Compound, Space group, Theory, Result
Co₂FeGa, P4/mmm, SevenNet-0 (machine-learned potential), volume of the conventional unit cell (4 atoms) 46.57 Å³
Cd₇CuGaMg₂₃O₃₂, Cm, r2SCANh, volume of the conventional unit cell (Z = 2) 1619 Å³; volume per atom 12.65 Å³
Ti3C2As, P63/mmc, PET-OMAD-S (machine-learned potential), volume of the conventional unit cell (12 atoms) 142.7 Å³; volume per atom 11.89 Å³
BMnPb, P2₁/m, PET-OMat-S (machine-learned potential), volume of the conventional unit cell (6 atoms) 101.0 Å³
Sn4Se3S2, Cm, r2SCAN, volume of the conventional unit cell (Z = 2) 476.6 Å³
Hg₄SSeTe₆Zn₄, P1, Stillinger-Weber (force field), volume of the conventional unit cell (16 atoms) 465.8 Å³
CoCuIn2, Fm-3m, PET-OMat-S (machine-learned potential), volume of the conventional unit cell (16 atoms) 257.3 Å³; volume per atom 16.08 Å³
BaMgSe₄Si, P2₁/m, r2SCAN+rVV10, volume of the conventional unit cell (Z = 2) 373.1 Å³
AgBr₂Rb, P-3m1, PBE, volume of the conventional unit cell (4 atoms) 129.8 Å³
Hf₂Sn₃Ti₃Zr, Amm2, r2SCAN, volume of the conventional unit cell 370.1 Å³; number of formula units Z 2; volume per atom 20.56 Å³
Bi₂CoSc₆, P-62m, r2SCAN, volume of the conventional unit cell 205.3 Å³; number of atoms in the cell 9
L11 CuPt, R-3m, EAM (force field), "volume of the conventional unit cell (hexagonal axes, 6 atoms) 76.86 Å³; volume per atom 12.81 Å³"